At the PET-OMat-S (machine-learned potential) level, tetragonal YCo2Si2 in I4/mmm shows a cell volume (10 atoms) of 146.4 Å³ and a volume per atom of 14.64 Å³.

At the DFT (r2SCAN) level, tetragonal SrPtAs in I41md shows a volume of the unit cell of 278.3 Å³, a number of formula units Z of 4 and a volume per atom of 23.19 Å³.

At the DFT (PBEsol) level, orthorhombic SrLaPt2Ge6 in Amm2 shows a volume of the conventional unit cell of 400.6 Å³, a number of formula units Z of 2 and a volume per atom of 20.03 Å³.

At the r2SCAN+rVV10 level, monoclinic RhIrSb6 in C2/m shows a volume of the conventional unit cell (Z = 4) of 800.3 Å³ and a volume per atom of 25.01 Å³.

According to DFT (PBEsol), rhombohedral SrGeF in R-3m has a volume of the unit cell (hexagonal axes) of 369.3 Å³ and a number of atoms in the cell of 18.

At the PET-MAD-S 1.6 (machine-learned potential) level, rhombohedral CaSrBiAsO6 in R3 shows a unit-cell volume (hexagonal axes, Z = 3) of 399.0 Å³.

According to SevenNet-0 (machine-learned potential), tetragonal Be2SeS in P-4m2 has a unit-cell volume of 63.37 Å³, a number of formula units Z of 1 and a volume per atom of 15.84 Å³.

According to DFT (r2SCAN), monoclinic Pd7Al13 in Pm has a cell volume V (20 atoms) of 322.0 Å³ and a volume per atom of 16.10 Å³.

According to r2SCAN+D4, hexagonal gallium germanium telluride in P63mc has a unit cell volume (12 atoms) of 334.2 Å³.

According to PET-OMAD-S (machine-learned potential), PdCu in R-3m has a volume of the unit cell (hexagonal axes) of 78.66 Å³, a number of atoms in the cell of 6 and a volume per atom of 13.11 Å³.

At the Hartree-Fock level, rhombohedral Cs2KInCl6 in R-3 shows a unit cell volume (hexagonal axes) of 1105 Å³ and a number of formula units Z of 3.

According to DFT (r2SCAN), CrB-type strontium monosilicide has a unit-cell volume (Z = 4) of 221.1 Å³ and a volume per atom of 27.64 Å³.

According to MACE-MPA-0 (machine-learned potential), rhombohedral TaRh3 in R-3m has a volume of the unit cell (hexagonal axes) of 178.4 Å³ and a number of formula units Z of 3.

At the DFT (r2SCAN) level, tetragonal TiVSi in P4/nmm shows a unit cell volume of 86.42 Å³ and a number of formula units Z of 2.

According to r2SCAN+rVV10, tetragonal PdBrCl in I-4 has a unit cell volume of 569.0 Å³, a number of atoms in the cell of 24 and a volume per atom of 23.71 Å³.

According to DFT (r2SCAN), Cd2Mg3Se2Te3 in Cm has a unit cell volume of 627.8 Å³ and a number of atoms in the cell of 20.

According to DFT (r2SCAN), tetragonal Yb4Ni8Sn3Pb in P4/mmm (remark: doubtful) has a conventional cell volume (Z = 1) of 273.2 Å³.

At the r2SCAN+D3(BJ) level, tetragonal Rb2CuAuC4 in P4/mmm shows a conventional cell volume (Z = 1) of 199.4 Å³.

At the DFT (r2SCAN) level, rhombohedral ZrNbC2 in R-3m shows a unit-cell volume (hexagonal axes, Z = 3) of 145.0 Å³ and a volume per atom of 12.08 Å³.

At the DFT (r2SCAN) level, monoclinic Mg2CdTe3 in Cc shows a unit cell volume (Z = 4) of 822.0 Å³.

According to DFT (r2SCAN), tetragonal ordered Ba0.875Ca0.125O2 in I4/mmm has a conventional cell volume (48 atoms) of 771.8 Å³.

At the optB88-vdW level, tetragonal VCuGa2 in P4/mmm shows a conventional cell volume of 55.62 Å³, a number of formula units Z of 1 and a volume per atom of 13.90 Å³.

According to r2SCAN+rVV10, orthorhombic SnICl in Pnma has a unit cell volume (Z = 4) of 419.0 Å³ and a volume per atom of 34.92 Å³.

According to DFT (r2SCAN), cubic Tl2UPuO6 in Fm-3m has a volume of the unit cell of 650.0 Å³ and a number of formula units Z of 4.